ZrGeO4 [I41/a] by BSE on r2SCAN => O K-edge XLD 0.96 Mb, BSE depth of the lowest-energy O K-edge XAS peak below the CBM -0.7 eV